Calculations on SrZn2P2 (space group P-3m1) with r2SCAN yield a net magnetic moment μ of 0.00 Bohr magnetons per atom.
With PBE, we obtain for Sr₂RuNbO₆ (space group P4/mmm) (-1% axial strain in the [001] direction) a net magnetic moment μ of 0.04 Bohr magnetons per atom.
With r2SCAN, we obtain for KOsCuP₂ (space group I4̄m2) a net magnetic moment μ of 0.00 Bohr magnetons per atom.
With r2SCAN, we obtain for Y4MgNi2Bi (space group I4/mcm) a net magnetic moment μ of 0.14 Bohr magnetons per atom.
Calculations on BaAu2(SO4)2 (space group Ccce) with r2SCAN+rVV10 yield a net magnetic moment μ of 0.00 Bohr magnetons per atom.
Calculations on Cd2SnSe3 (space group R3m) with LDA yield a net magnetic moment μ of 0.00 Bohr magnetons per atom.
With r2SCAN, we obtain for Rh₃InN (space group Pm3̄m) (remark: the magnetic order is undecided) a net magnetic moment μ of 0.13 Bohr magnetons per atom.
Calculations on NbAlB4 (space group P6/mmm) with r2SCAN yield a net magnetic moment μ of 0.00 Bohr magnetons per atom.